InCr2S4 [Fd-3m]; DFT-r2SCAN; magnetic moment on the indium atom 0.05 μB; magnetic moment on the chromium atom 3.09 μB; magnetic moment on the sulfur atom -0.06 μB